Simulation summary

Tl2H4AsPO8 (C2) was studied in r2SCAN meta-GGA, where its unit cell volume equals 436.6 Å³ and its number of atoms in the cell equals 32. Co₂In₄Y₃ (P-6, No. 174) was studied in r2SCAN+rVV10, where its volume of the conventional unit cell equals 190.3 Å³, its number of formula units Z equals 1 and its volume per atom equals 21.14 Å³. Within r2SCAN meta-GGA, Sc₆Si (C2/m, No. 12) is found to have a unit cell volume (Z = 12) of 1950 Å³. Within SCAN+rVV10, Sc4Hf2AlInC2 (I4/mmm) is found to have a unit cell volume of 358.6 Å³ and a number of formula units Z of 2. Within PET-OMat-S (machine-learned potential), CoNi₃ (P4/mmm, No. 123) is found to have a unit cell volume (4 atoms) of 43.66 Å³ and a volume per atom of 10.92 Å³. Se₄SnZr (P2/m, No. 10) was studied in DFT-LDA, where its volume of the unit cell equals 147.7 Å³ and its number of atoms in the cell equals 6. MoO₂V (R-3m, No. 166) was studied in r2SCAN meta-GGA, where its unit cell volume (hexagonal axes, Z = 3) equals 127.2 Å³ and its volume per atom equals 10.60 Å³. CaLa4N4H (I4/m) was studied in r2SCAN+rVV10, where its volume of the unit cell (Z = 2) equals 358.2 Å³. Within r2SCANh, MnO₄₈Pb₁₆Ti₁₅ (Fm-3m, No. 225) is found to have a unit-cell volume of 3888 Å³ and a number of atoms in the cell of 320. AlBGaP₃ (P3m1, No. 156) was studied in DFT (PBEsol), where its unit cell volume equals 103.8 Å³, its number of atoms in the cell equals 6 and its volume per atom equals 17.29 Å³. Within DFT (PBE), CoNi₃Si₈ (Pmmm, No. 47) is found to have a cell volume V (12 atoms) of 158.4 Å³. AsOY (Imm2, No. 44) was studied in r2SCAN meta-GGA, where its volume of the conventional unit cell equals 221.3 Å³ and its number of atoms in the cell equals 12.